Calculated properties

compound  space group  theory  real permittivity ε′ at 633 nm  optical dielectric constant (imaginary part, 633 nm)
cubic Ru2HfIn  #225  DFT-r2SCAN  8.3  25